DFT results

crystal  space group  case  theory  remark  result
Na8Ga2O7  P2_1/c, No. 14  electron trapped by its own lattice distortion  DFT-r2SCAN  no self-trapped carrier was found  self-trapping energy E_ST 0.00 eV
Mg2BrI3  Pm, No. 6  -  HSE06+D3  without LO-TO splitting  highest phonon wavenumber at q = 0 (without LO–TO splitting) 275 cm^-1
Sn2Bi2Te5  P-3m1, No. 164  -  DFT (LDA)  without LO-TO splitting  highest phonon wavenumber at q = 0 (without LO–TO splitting) 141 cm^-1
3C-SiC  F-43m, No. 216  -  full matrix elements in PBEsol, on HSE06's bands  not converged  μ_p (full-matrix-element calculation) 170 cm² V⁻¹ s⁻¹